crystal; symmetry; functional; remark; result
lithium calcium osmium hydride (LiCa2OsH6); Fm-3m, cubic; r2SCAN meta-GGA; -; "volume of the unit cell 400.4 Å³; number of atoms in the cell 40; volume per atom 10.01 Å³"
CoAu2Sr2O2S2; I4/mmm, tetragonal; HSE06 hybrid DFT; doubtful; "volume of the unit cell 308.8 Å³; number of formula units Z 2; volume per atom 17.16 Å³"